Formula	Symmetry	System	Functional	Surface electron affinity [eV]
monoclinic Ba3P3N7	P2/c	(100) surface plane, outermost layer a half-occupied layer of Ba, subsurface N, from the bulk band edges	HSE06 hybrid DFT	-0.8